Calculated properties

When the (0001) facet of 1T-ZrSe<sub>2</sub> is calculated with the study of adsorption in HSE06 (starting from r2SCAN+rVV10's structures) (remark: at this coverage), the E<sub>ad</sub> of H using HSE06 is 1.17 eV.